Simulation summary

DFT-PBE gives ScInN2 (R-3m) a cell volume (hexagonal axes) of 146.6 Å³ and a number of formula units Z of 3.
DFT-PBEsol predicts that HfAuGa (F-43m) has a cell volume (12 atoms) of 236.2 Å³.
DFT-r2SCAN gives ZrTi2WC4 (#12) a unit cell volume of 173.3 Å³, a number of atoms in the cell of 16 and a volume per atom of 10.83 Å³.
PET-OMat-S (machine-learned potential) predicts that Cs2InBiBr6 (Fm-3m) has a unit cell volume of 1728 Å³ and a number of atoms in the cell of 40.
PBEsol+D3 predicts that CsBrF2 (#12) has a unit cell volume of 236.4 Å³ and a number of atoms in the cell of 8.
DFT-r2SCAN predicts that La5Ni2In (#140) has a volume of the unit cell (Z = 4) of 910.7 Å³ and a volume per atom of 28.46 Å³.
r2SCAN+U predicts that CsCuO (#139) has a unit cell volume of 585.6 Å³, a number of formula units Z of 8 and a volume per atom of 24.40 Å³.
DFT-r2SCAN gives ScAl3N4 (#8) a unit cell volume of 181.6 Å³ and a number of formula units Z of 2.